We ran r2SCAN+rVV10 on amorphous Al46Lu38Hf16 oxide (remark: a learned potential made the glass) and found that its optical relative permittivity ε_opt is 3.48 and its static dielectric constant is 13.0.

We ran r2SCAN on Ru₄Ga₃Al (Pmmm, no. 47) and found that its K0 is 226 GPa.

We ran r2SCAN+rVV10 on As₄₆Te₄₉Se₅ glass (remark: a learned potential made the glass) and found that its density ρ is 5.355 g/cm³, its modulus of elasticity in tension is 20.9 GPa, its average atomic coordination is 2.55, its bond length (mean) is 2.633 angstrom and its energy of formation is 0.108 eV/atom.

We ran HSE06 on Cu4Zr2Se3S3 (Cm) and found that its cell volume per atom is 20 Å³/atom.

When SrRhCuGe₂ (I4̄m2, no. 119) is calculated with r2SCAN+rVV10, the K0 is 86 GPa.

We ran r2SCAN+D3(BJ) on SnPtSSe₃ (Cm, no. 8) and found that its effective mass of electrons is 0.46 m_e.

When cuprous oxide (110) (Pn3̄m) covered by germanium telluride (110) (Fm3̄m) is calculated with r2SCAN+rVV10, the minimum interfacial distance is 2.36 angstrom and the interface dipole potential step ΔV is 0.143 eV.

When Ba7SrTi8O24 (I4mm) is calculated with HSE06, the calculated bandgap energy is 3.3 eV.

We ran r2SCAN on FeNi₅Pd₆ (P2/m, no. 10) and found that its ρλ product along the least favorable axis is 10.5 ×10⁻¹⁶ Ω m² and its current spin polarization is 65 %.

When a zinc monovacancy in Mg₆CdZnO₈ (P4/mmm, no. 123) is calculated with r2SCAN with HSE06 band edges (remark: further charges may be stable), the double acceptor level (2-/1-) above Ev is 0.37 eV and the double acceptor level (2-/1-) below Ec is 2.60 eV.

We ran r2SCAN on La₃AgGeS₇ (P6₃, no. 173) and found that its Vzz at the Ag nucleus is 16.2 ×10²¹ V/m², its asymmetry parameter of the electric field gradient at Ag is 0.00, its Vzz at the La nucleus is -7.07 ×10²¹ V/m², its asymmetry parameter of the electric field gradient at La is 0.96, its modulus of the lanthanum nuclear quadrupole coupling e²Qq/h is 35.2 MHz and its frequency of the uppermost La NQR line is 6.80 MHz.

When Rb₂PbNiCl₆ (Fm3̄m, no. 225) is calculated with r2SCAN+U+rVV10, the energy above the hull (EAH) is 51 meV atom⁻¹, the density ρ is 3.85 g/cm³ and the SOC-corrected formation energy is -1.577 eV/atom.

We ran r2SCAN on a dilute S solute in FeAl (P4/mmm) (remark: it replaces Fe; with a chemical potential of -0.19 eV for the replaced atom) and found that its solution enthalpy referenced to the pure solute element is 1.29 eV.

We ran r2SCAN on Ba3LaSb2O9 (P-3m1) and found that its L* is 40, its redness (a*) is 4, its color parameter b* is 0.00 and its C* value in CIELAB color space is 4.

We ran HSE06 on the (001) face of K₄(H₆TeO₆)(P₄O₁₂)·2H₂O (C2/c, no. 15) (H termination above O, KHO (out of KH₂O₃) and OP, from the bulk band edges) and found that its CBM depth below vacuum is 2.1 eV.

We ran r2SCAN on Ta₄GaAlB₂ (P6̄m2, no. 187) and found that its Vzz at the Ga nucleus is -13.5 ×10²¹ V/m², its asymmetry parameter of the electric field gradient at Ga is 0.00, its modulus of the gallium nuclear quadrupole coupling e²Qq/h is 55.7 MHz, its frequency of the uppermost Ga NQR line is 27.8 MHz, its Vzz at the Al nucleus is -4.21 ×10²¹ V/m² and its asymmetry parameter of the electric field gradient at Al is 0.00.